DFT results

Task: estimate the r2SCAN meta-GGA result for ZrNbPd12Sb2 (I4/mmm).
Answer: cell volume V (32 atoms) 510.6 Å³

Q: What does r2SCAN meta-GGA give for MnCoSn4 (I422)?
A: The cell volume V (Z = 2) is 233.3 Å³ and the volume per atom is 19.44 Å³.

Task: estimate the HSE06 hybrid DFT result for Be5BCN3 (P-6m2).
Answer: cell volume V 67.70 Å³ and number of atoms in the cell 10

Q: What does PET-OMat-S (machine-learned potential) give for MgAg₂ (C2/m)?
A: The cell volume V (12 atoms) is 221.1 Å³.

Q: What does r2SCAN meta-GGA give for Mg₂YGe₂ (I4/mmm)?
A: The cell volume V (Z = 2) is 208.7 Å³.

Task: estimate the rVV10 result for Ge2Ga2Te5 (P-3m1).
Answer: cell volume V (9 atoms) 257.0 Å³

Q: What does MACE-MPA-0 (machine-learned potential) give for Pb₃PdO₄ (I4/mmm)?
A: The cell volume V (Z = 2) is 268.8 Å³.

Task: estimate the r2SCAN+D3(BJ) result for TaPO₅ (P4/nmm).
Answer: cell volume V (Z = 2) 165.2 Å³ and volume per atom 11.80 Å³

Task: estimate the DFT (PBE) result for LaIn₃ (Pm3̄m).
Answer: cell volume V (Z = 1) 110.3 Å³ and volume per atom 27.57 Å³

Q: What does r2SCAN+D3(BJ) give for Ca2Ir4InGe3 (P-4m2)?
A: The cell volume V (Z = 1) is 184.2 Å³.

Q: What does DFT (PBEsol) give for Pt8Cu3AgGa4 (Immm)?
A: The cell volume V is 449.5 Å³ and the number of atoms in the cell is 32.

Q: What does vdW-DF2 give for CsRbAg2S2 (P4mm)?
A: The cell volume V is 179.7 Å³ and the number of atoms in the cell is 6.

Q: What does r2SCAN meta-GGA give for Ac₂RuSiAs (P4/nmm)?
A: The cell volume V is 278.4 Å³ and the number of formula units Z is 2.

Task: estimate the r2SCAN+SOC result for BaPd₂Au (R3̄m).
Answer: cell volume V (hexagonal axes) 295.6 Å³, number of atoms in the cell 12 and volume per atom 24.63 Å³

Q: What does r2SCAN+U give for chromium arsenate (CrAsO₄) (Cmmm)?
A: The cell volume V (12 atoms) is 114.2 Å³.

Task: estimate the MS-B86bl result for YPt (Pm3̄m).
Answer: cell volume V (Z = 1) 42.26 Å³

Q: What does DFT (PBE) give for K2PtCl6-type rubidium hexachlorotitanate?
A: The cell volume V (36 atoms) is 1071 Å³ and the volume per atom is 29.74 Å³.

Q: What does r2SCAN+rVV10 give for Cs₅SeI₃ (P6₃cm)?
A: The cell volume V (18 atoms) is 930.4 Å³.

Task: estimate the DFT (PBEsol) result for Pt4Hg (R-3m).
Answer: cell volume V (hexagonal axes) 237.9 Å³ and number of formula units Z 3

Q: What does DFT (PBEsol) give for MgZn₂S₃ (R3m)?
A: The cell volume V (hexagonal axes, 18 atoms) is 364.3 Å³.

Q: What does r2SCAN+rVV10 give for Bi₂Sn₅I₁₀ (R3̄m)?
A: The cell volume V (hexagonal axes) is 2050 Å³ and the number of formula units Z is 3.

Q: What does B3LYP give for CdAl2O4 (P-42m)?
A: The cell volume V (Z = 1) is 93.77 Å³.

Task: estimate the DFT-LDA result for Li₂Ga₂Se₃Te (C2).
Answer: cell volume V (16 atoms) 379.4 Å³

Q: What does rev-vdW-DF2 give for WMoS4 (P-3m1)?
A: The cell volume V (12 atoms) is 215.0 Å³.

Task: estimate the HSE06+D3 result for silicon diselenide (SiSe₂) (P4̄m2).
Answer: cell volume V 76.80 Å³, number of atoms in the cell 3 and volume per atom 25.60 Å³

Task: estimate the DFT (PBEsol) result for lead fluoride (PbF₂) (P6₃mc).
Answer: cell volume V 101.2 Å³ and number of formula units Z 2

Task: estimate the LAK result for NbP (I41md).
Answer: cell volume V 130.8 Å³ and number of formula units Z 4

Q: What does r2SCAN meta-GGA give for BeHg3Te4 (Amm2)?
A: The cell volume V (Z = 2) is 512.4 Å³ and the volume per atom is 32.03 Å³.

Task: estimate the optB88-vdW result for Sc₆CuP₂ (P6̄2m) (remark: doubtful).
Answer: cell volume V (9 atoms) 170.7 Å³

Task: estimate the DFT (PBEsol) result for Hf₂TiN (Immm).
Answer: cell volume V (Z = 2) 127.1 Å³

Q: What does r2SCAN+rVV10 give for Si₃Cl₄F₆ (P1̄)?
A: The cell volume V (Z = 4) is 1055 Å³.

Task: estimate the r2SCAN+U result for V₅Sb(PO₄)₆ (P1).
Answer: cell volume V (36 atoms) 433.8 Å³